formula & space group & functional & remark & result \\
\hline
STeZn2 & I-42d & HSE06 & - & conventional cell volume 385.6 Å³; number of formula units Z 4 \\
Si & Cmcm & optB88-vdW & - & unit cell volume 62.74 Å³; number of atoms in the cell 4; volume per atom 15.68 Å³ \\
PuNb2O6 & Pmc21 & r2SCAN & - & cell volume (Z = 2) 244.4 Å³ \\
Ti2PS2 & R-3m & r2SCAN & - & conventional cell volume (hexagonal axes, 15 atoms) 274.9 Å³ \\
intermetallic Hf4CoGa3 & Pmm2 & r2SCAN & - & volume of the unit cell 141.7 Å³; number of atoms in the cell 8 \\
WCuSi2 (tungsten copper silicide) & P4/mmm & r2SCAN & - & unit cell volume 53.00 Å³; number of formula units Z 1 \\
intermetallic LuAu4In & Cmmm & r2SCAN & - & volume of the unit cell 230.9 Å³; number of atoms in the cell 12 \\
AgK2NO4 & Pca21 & r2SCAN & - & unit cell volume 540.8 Å³; number of formula units Z 4 \\
intermetallic NbVTa2 & Fm-3m & r2SCAN & - & cell volume V 270.4 Å³; number of formula units Z 4 \\
SnSi3Te8 & C2 & MACE-MPA-0 (machine-learned potential) & - & cell volume 866.9 Å³; number of atoms in the cell 24 \\
CsZn2InCl6 (cesium zinc indium chloride) & C2/c & r2SCAN+rVV10 & - & volume of the unit cell 1140 Å³; number of formula units Z 4 \\
SrN6 & Fddd & AM05 & - & unit-cell volume (56 atoms) 861.7 Å³; volume per atom 15.39 Å³ \\
intermetallic VFe & P21/m & PBEsol & not the ground state & volume of the conventional unit cell (4 atoms) 45.98 Å³ \\
intermetallic CoAg5 & P4/mmm & PBEsol & - & cell volume V (Z = 1) 93.83 Å³; volume per atom 15.64 Å³ \\
Hf2Au & I4/mmm & revTPSS & - & unit cell volume 118.9 Å³; number of atoms in the cell 6 \\
Li2MnSbSe4 & P2/m & r2SCAN & - & conventional cell volume (Z = 1) 168.6 Å³ \\